Calculated properties

formula; space group; theory; result
Ba5Sb5As2; C2/m; r²SCAN+rVV10; ρ × λ (worst axis) 150 ×10⁻¹⁶ Ω m²
Nb2SnC; C2/m; r2SCAN; ρ × λ (worst axis) 16.9 ×10⁻¹⁶ Ω m²
VGeAs; P4/nmm, no. 129; r2SCAN; ρ × λ (worst axis) 57.5 ×10⁻¹⁶ Ω m²
Sc6SnP2Se3; C2/m, no. 12; r2SCAN; ρ × λ (worst axis) 33.5 ×10⁻¹⁶ Ω m²
La6CSe3S2; C2/m, no. 12; r²SCAN+rVV10; ρ × λ (worst axis) 31.3 ×10⁻¹⁶ Ω m²
Ba3Pd2Sn3; Cmcm; r2SCAN; ρ × λ (worst axis) 154 ×10⁻¹⁶ Ω m²
WNiPt3; C2/c; r2SCAN; ρ × λ (worst axis) 20.6 ×10⁻¹⁶ Ω m²
V2Ru3Pt3; Pmmm; r2SCAN; ρ × λ (worst axis) 16.5 ×10⁻¹⁶ Ω m²
Sc8CoPt2; C2/m; r2SCAN; "ρ × λ (worst axis) 37.6 ×10⁻¹⁶ Ω m²; degree of transport spin polarisation -13 %"
Ca3Au2Al9; Immm, no. 71; r2SCAN; ρ × λ (worst axis) 25.8 ×10⁻¹⁶ Ω m²
La4PdAgAu2; R-3m, no. 166; r2SCAN; ρ × λ (worst axis) 13.9 ×10⁻¹⁶ Ω m²
HfPd5Zn4; P4/mmm, no. 123; r2SCAN; ρ × λ (worst axis) 19.1 ×10⁻¹⁶ Ω m²
TmMgGa; P-62m, no. 189; r2SCAN; ρ × λ (worst axis) 111 ×10⁻¹⁶ Ω m²
Zr5Al3S; P63/mcm, no. 193; r2SCAN; "ρ × λ (worst axis) 30.8 ×10⁻¹⁶ Ω m²; degree of transport spin polarisation 6 %"
MgHf2Co2; P4/mbm, no. 127; r2SCAN; ρ × λ (worst axis) 19.4 ×10⁻¹⁶ Ω m²
La3MgC4; C2/m, no. 12; r2SCAN; ρ × λ (worst axis) 23.1 ×10⁻¹⁶ Ω m²